First-principles data

crystal, symmetry, method, result
alpha-SnSe, Pnma, r2SCAN+rVV10, layer exfoliation energy 30.1 meV/Å²; exfoliation energy excluding the vdW contribution 15.0 meV/Å²
HSi2O3Br, R3, rev-vdW-DF2, layer exfoliation energy 8.4 meV/Å²
gadolinium chloride GdCl2, R3m, r2SCAN+rVV10, layer exfoliation energy 13.0 meV/Å²; exfoliation energy excluding the vdW contribution 2.0 meV/Å²
Lu(OH)3, Pm, r2SCAN+D4, layer exfoliation energy 47.0 meV/Å²
beta-HfNBr, -, r2SCAN+rVV10, layer exfoliation energy 16.5 meV/Å²
LuOCl, R-3m, r2SCAN+D4, layer exfoliation energy 10.0 meV/Å²
copper molybdenum telluride Cu2MoTe4, I-42m, r2SCAN+rVV10, layer exfoliation energy 24.0 meV/Å²
PoTe2, P-3m1, r2SCAN+rVV10, layer exfoliation energy 20.2 meV/Å²